DFT results

triclinic C$_8$H$_7$IO$_2$Ru [P$\bar{1}$]; HSE06+D3(BJ) (remark: doubtful); hole mass (harmonic mean over directions): 8.752 m_e
TaCo4Ir [F-43m]; r²SCAN; plasma frequency: 3.16 eV; rms Fermi velocity: 2.27 ×10⁵ m/s; resistivity times mean free path: 14.1 ×10⁻¹⁶ Ω m²; spin polarisation of current: 48 %
YAlC [Cmcm]; HSE06+SOC; undoped conductivity over relaxation time (300 K): 170 ×10¹⁸ per Ω m s; undoped conductivity over relaxation time (600 K): 160 ×10¹⁸ per Ω m s; undoped conductivity over relaxation time (900 K): 160 ×10¹⁸ per Ω m s
monoclinic F$_9$KMo$_2$O$_2$ [P2/c]; r2SCAN+rVV10; energy above hull: 0.0 meV/atom; cohesive energy: 4.68 eV/atom; density: 3.75 g/cm³
CaCuAu11 [C2/m]; r²SCAN; states at the Fermi level per eV per atom of its element (Ca 3d): 0.20; states at the Fermi level per eV per atom of its element (Cu 3d): 0.11; states at the Fermi level per eV per atom of its element (Au 5d): 0.073
tetragonal ClFYb [P4/nmm]; r2SCAN+SOC (remark: The undoped crystal's own electrons and holes change the coefficient by 10 μV/K or more up to 10¹⁹ per cm³ at 300 K, up to 10²¹ at 600 K and up to 10²¹ at 900 K, and the second set's often at heavier doping and lower temperature too. Those values, of which some even have their sign reversed, hang on the gap, and on giving electrons and holes the same relaxation time. r2SCAN usually makes a gap too narrow. HSE06 gives these bands a gap of 2.61 eV; The holes are so heavy that they may hop rather than move in bands, which the calculation assumes); undoped carriers of each sign (600 K): 1.3e+19 per cm³; undoped carriers of each sign (900 K): 8.6e+19 per cm³
triclinic Bi$_4$MgO$_8$ [P$\bar{1}$]; r²SCAN (remark: has imaginary modes); most imaginary phonon frequency: -28 cm-1; highest phonon frequency: 599 cm-1; highest longitudinal phonon frequency at gamma: 599 cm-1
tetragonal Cu$_2$In$_2$IrPdTi$_2$ [P$\bar{4}$m2]; r²SCAN; nearest neighbours (Ti–Cu): 2.67 Å; nearest neighbours (Ti–Ir): 2.67 Å; nearest neighbours (Cu–In): 2.70 Å; nearest neighbours (Pd–In): 2.70 Å
SrCaSi3 [Cmcm]; r²SCAN; plasma frequency: 3.46 eV; rms Fermi velocity: 5.26 ×10⁵ m/s; resistivity times mean free path: 23.4 ×10⁻¹⁶ Ω m²; lowest plasma frequency: 1.93 eV; highest plasma frequency: 5.22 eV; resistivity times mean free path along best axis: 10.6 ×10⁻¹⁶ Ω m²
orthorhombic InO$_5$Sr$_2$Zn [Cmc2$_1$]; r²SCAN; elastic constant (C11): 217 GPa; elastic constant (C12): 91.5 GPa; elastic constant (C13): 71.0 GPa; elastic constant (C22): 206 GPa; elastic constant (C23): 82.9 GPa; elastic constant (C33): 154 GPa
FePt8Cu2 [C2/m]; r²SCAN; states at the Fermi level per eV per atom of its element (Fe 3d): 0.54; states at the Fermi level per eV per atom of its element (Pt 5d): 0.84; states at the Fermi level per eV per atom of its element (Cu 3d): 0.24
rhombohedral CoRuSi$_3$V [R3m], at 3 GPa; SevenNet-l3i5 (machine-learned potential); lowest optical phonon at the zone centre (negative if imaginary): 76.36 cm⁻¹
VSnSSe3 [Cm], on the lattice of ZrSnSSe3; rVV10; density of states within about 0.2 eV of the Fermi level: 0.505 states/eV per atom; spin polarisation near the Fermi level: 82.15 %; largest spin moment on one atom: 1.283 μB
trigonal ordered WS$_{1.5}$Te$_{0.5}$ [P3m1]; r2SCAN+D3(BJ); calculated gap between filled and empty levels: 0.000 eV
tetragonal Mn$_4$Nb$_5$P$_4$(110) surface [I4/m], terminated by half a layer of P over Nb; r²SCAN; work function: 4.56 eV
CaCrF4 [I4/mcm]; r2SCAN+U; mean spins with what they induce (Cr): 4 μB
Co4NiPt [Pmn21], 2 + 2 superlattice; SevenNet-0 (machine-learned potential); elastic Debye temperature: 322.4 K
rhombohedral Fe$_7$Ga$_2$La$_3$ [R$\bar{3}$m]; r²SCAN; field gradient Vzz (Ga): -6.31 ×10²¹ V/m²; field gradient's asymmetry (Ga): 0.00; quadrupole coupling size (Ga): 26.1 MHz; highest NQR line (Ga): 13.0 MHz
rhombohedral Cm$_6$OsO$_{12}$ [R$\bar{3}$]; r²SCAN; nearest neighbours (Os–O): 1.98 Å; nearest neighbours (Cm–O): 2.26 Å
tetragonal HgNa$_2$Se$_2$ [I4/mmm]; HSE; calculated band gap: 1.97 eV
tetragonal AuPdZn$_2$(001) surface [P4/mmm], terminated by half a layer of Au over Zn; r²SCAN; outer atoms move out from slab middle (Au): -0.12 Å
chalcopyrite InLiSe$_2$; a fit to the RPA's screening (on r2SCAN's bands); inverse range of the screening: 1.15 Å⁻¹
ZrFe [Pm-3m]; r²SCAN; permittivity at 633 nm (ε1): 2.7; permittivity at 633 nm (ε2): 25
Cs2CuAuCl6 [I4/mmm]; WC; formation energy: -1.36 eV per atom